DFT results

Task: estimate the r2SCAN+rVV10 result for Cs3KZn2Cl8 (P-3m1).
Answer: 5p orbital population per Cs atom (occupied states) 6.0, VBM-referenced center of mass of the occupied Cs 5p partial DOS -6.09 eV, 3p orbital population per K atom (occupied states) 6.0, VBM-referenced center of mass of the occupied K 3p partial DOS -11.22 eV, 3d orbital population per Zn atom (occupied states) 10 and VBM-referenced center of mass of the occupied Zn 3d partial DOS -4.61 eV

Q: What does GGA-PBEsol give for a neutral yttrium-site vacancy (next to 4 Mg and 8 Y) in CaMgY₂ intermetallic (P4mm) (simulation box of 32 atoms)?
A: The density of states within about 0.4 eV of the Fermi energy is 1.310 states/eV per atom.

Q: What does r2SCAN+rVV10 give for C₇H₆Cl₂N₂O (P2₁/c)?
A: The nearest-neighbour H–N distance is 1.02 Å, the nearest-neighbour C–H distance is 1.08 Å, the nearest-neighbour C–O distance is 1.23 Å, the nearest-neighbour spacing d(C–C) is 1.39 Å and the nearest-neighbour C–Cl distance is 1.74 Å.

Task: estimate the r²SCAN result for SrIn₄ intermetallic (I4/mmm).
Answer: bulk modulus 41 GPa

Task: estimate the r²SCAN result for indium zirconium sulfide (InZr₅S₈) (C2/m).
Answer: elastic tensor component C46 5.2 GPa

Q: What does r²SCAN give for CaF₂ (calcium fluoride) (P6̄2m)?
A: The ρ is 3.57 g/cc, the energy relative to competing phases is 45 meV/atom and the E_coh is 5.48 eV/atom.
In the lab, CaF2 (CaF2 type, Fm-3m) shows a density of 3.18 g/cm³. In the lab, CaF2 (Fm-3m) shows a cohesive energy of 1548 kJ/mol, or 5.348 eV per atom (298 K, enthalpy of atomization at 25 C).

Task: estimate the GGA-PBEsol result for Hg4ZnSe2Te3 (Imm2).
Answer: calculated HOMO-LUMO gap 0.000 eV

Q: What does r²SCAN give for palladium silver germanide (Pd₅AgGe) (P4/mmm)?
A: The mean imaginary part of the interband dielectric function from 800 to 2500 nm is 34.

Task: estimate the r2SCAN+U result for silver plutonium oxide (AgPuO₄) (C2/m).
Answer: largest sphere-integrated spin magnetic moment 1.64 μ_B

Task: estimate the r2SCAN+U result for sodium lithium manganese oxide (NaLiMnO₃) (C2/m).
Answer: electron effective mass along a direction 10° from [101̄] 1.4 m0, electron effective mass m_e* along the b direction 4.4 m0 and electron effective mass along a direction 13° from [101] 6.6 m0

Q: What does r2SCAN with HSE06's shift give for amorphous Ge38Sb30S26Te6 (remark: a learned potential made the glass; this method failed a lab check: Tauc gap, between like materials)?
A: The calculated optical gap E_opt from Tauc extrapolation is 0.387 eV.

Task: estimate the r²SCAN result for Hf2ZrGe2 (P4/mbm).
Answer: enthalpy of formation -0.80 eV/atom